Computed values

formula & space group & system & theory & remark & result \\
\hline
V$_2$HfTe$_4$ & Cm, No. 8 & - & MACE-MPA-0 (machine-learned potential) & - & volume 25 Å³/atom \\
PdPt2F9 & C2 & - & r²SCAN and PBEsol+U & - & largest longitudinal e 0.49 C/m²; largest thickness coupling k2 3.0 %; largest clamped film e31f 1.71 C/m² \\
cubic ZrMo$_2$ (100) on top of monoclinic La$_2$Si$_2$O$_7$ (011) & - & - & r²SCAN+rVV10 & this method failed a lab check: work of separation & work of separation 1.68 J/m² \\
AgI3O8 & Pnc2 & interstitial Li, in equilibrium with the phases into which the crystal would decompose & r²SCAN with HSE06 band edges & further charges may be stable & formation energy with Fermi level in mid gap 1.43 eV \\
Nb$_2$Sr$_4$O$_9$ & Immm, No. 71 & - & r2SCAN meta-GGA & - & mean electron mass 1.10 m_e \\
PbCoSe$_2$O$_8$ & C2/m, No. 12 & - & HSE06 hybrid DFT & - & sizes of the largest moments within atomic spheres (Co) 2.62 μB \\
Pt$_5$Se$_4$ & P2$_1$/c, No. 14 & - & r2SCAN meta-GGA & without LO-TO splitting & top optical phonon 245 cm-1 \\
BiIn$_3$Se & P2$_1$/m, No. 11 & - & r²SCAN+rVV10 & - & interband ε2 (3 eV) 20; interband ε2 (5 eV) 5.7 \\
ScHf3Zr2 & P-62m & - & r2SCAN meta-GGA & - & plasma frequency 3.19 eV; rms Fermi velocity 3.82 ×10⁵ m/s; resistivity times mean free path 20.2 ×10⁻¹⁶ Ω m²; lowest plasma frequency 2.86 eV; highest plasma frequency 3.34 eV; resistivity times mean free path along best axis 19.3 ×10⁻¹⁶ Ω m² \\
Ti2AgSn & P4/mmm & - & r2SCAN meta-GGA & - & sizes of spin moments (with spin-orbit coupling, Ti) 1.04 μB \\
ScCaS$_2$ & P6$_3$/mmc, No. 194 & - & MS2 & - & calculated band gap 0.0 eV \\
InRh$_2$La & P6$_3$/mmc, No. 194 & - & r2SCAN meta-GGA & - & permittivity at 633 nm (ε1) -0.44; permittivity at 633 nm (ε2) 23 \\
MgCdTeSe & I212121 & - & r²SCAN+rVV10 & - & gap slope with pressure 55.8 meV/GPa; calculated gap slope with log volume -2.54 eV; calculated least direct gap slope with log volume -2.54 eV; hydrostatic bulk modulus 45.5 GPa \\
Ga$_2$MnSe$_2$S$_2$ & C2, No. 5 & - & r2SCAN meta-GGA & - & shear modulus 23.0 GPa; Young's modulus 58.3 GPa; Poisson ratio 0.27; density 4.20 g/cm³; hydrostatic bulk modulus 41.9 GPa; universal anisotropy index 1.0 \\
Ti$_5$In$_2$O$_{11}$ & P2$_1$/m, No. 11 & - & r²SCAN+U+rVV10 & - & volume 16 Å³/atom \\
InAg$_{14}$Sb & Amm2, No. 38 & - & r2SCAN meta-GGA & - & energy of formation 0.0 eV/atom \\
InZn & R$\bar{3}$m, No. 166 & - & r²SCAN+rVV10 & - & net moment 0.0 μB/atom \\
CuFeCr4S8 & F-43m & - & r2SCAN meta-GGA & - & other spins edge below the valence band top 0.21 eV; other spins edge above the conduction band bottom 0.66 eV \\
cubic PbS (100) on top of cubic SrTe (100) & - & - & r²SCAN+rVV10 & - & work of separation 0.436 J/m²; shortest distance across 3.15 Å; interface dipole 0.248 eV \\
V$_2$FeTe$_4$ & C2/m, No. 12 & - & r2SCAN meta-GGA & - & states at the Fermi level 0.32 per eV per atom \\
TiAuF$_6$ & C2/m, No. 12 & - & r²SCAN+U+rVV10 & - & layer ionisation energy 8.35 eV; layer electron affinity 6.89 eV; layer thickness between outermost nuclei 2.71 Å; layer spacing in the crystal 3.73 Å; shortest contact between layers 2.76 Å \\
DyNi2B2 & C2/c & (310) surface, ending in NiB2 over Dy & r2SCAN meta-GGA & - & outer atoms move out from slab middle (B) -0.13 Å; outer atoms move out from slab middle (Ni) -0.16 Å \\
NiCo$_2$Ti$_3$ & P$\bar{3}$m1, No. 164 & - & r²SCAN with spin–orbit coupling & - & orbital moments (spins along c, Ni) 0.030 μB; orbital moments (spins along a, Ni) 0.029 μB \\
PtSn$_2$Zr$_2$S$_{10}$ & P$\bar{3}$m1, No. 164 & - & TASK & - & mean electron mass 0.72 m_e \\
ScY$_3$C$_2$Se$_2$ & P3m1, No. 156 & - & r2SCAN meta-GGA & - & mean Bader charge (Y) 1.85 e; mean Bader charge (Sc) 1.77 e; mean Bader charge (C) -2.27 e; mean Bader charge (Se) -1.39 e \\
NpPa$_3$Na$_4$N$_8$ & R$\bar{3}$m, No. 166 & - & r2SCAN meta-GGA & - & sizes of spin moments (with spin-orbit coupling, Np) 1.75 μB; net spin moment (with spin-orbit coupling) 1.85 μB per formula unit \\
Ag$_3$TeF$_7$ & Cmc2$_1$, No. 36 & - & r2SCAN meta-GGA & - & electrons per atom (filled shells, F 2p) 5.6; band centre from the valence band top (filled shells, F 2p) -4.47 eV \\
Ir2Tl5 & C2/c & - & PET-OMat-S (machine-learned potential) & - & shear modulus (Hill average) 13.08 GPa; Young's modulus (Hill average) 36.28 GPa; Poisson's ratio (Hill average) 0.387; longitudinal speed of sound in a polycrystal 2.289 km/s; transverse speed of sound in a polycrystal 0.982 km/s; elastic Debye temperature 113.6 K \\
RaSb$_2$O$_6$ & P$\bar{3}$1m, No. 162 & +1.5% biaxial strain parallel to (0001) & DFT (PBEsol) & - & volume 17 Å³/atom \\
PdRuMo$_2$ & I4/mmm, No. 139 & - & r2SCAN meta-GGA & - & nearest neighbours (Mo–Mo) 2.75 Å; nearest neighbours (Ru–Pd) 2.75 Å \\
InNbTeO5(TeO3) & Pca21 & - & r2SCAN meta-GGA & - & mean on site force constant (In) 217 N/m; mean on site force constant (Nb) 490 N/m; mean on site force constant (Te) 416 N/m; mean on site force constant (O) 214 N/m \\
Rh$_4$SbAs$_3$ & Pm, No. 6 & - & r2SCAN meta-GGA & - & field gradient Vzz (Sb) -13.9 ×10²¹ V/m²; field gradient's asymmetry (Sb) 0.67; quadrupole coupling size (Sb) 182 MHz; highest NQR line (Sb) 50.9 MHz \\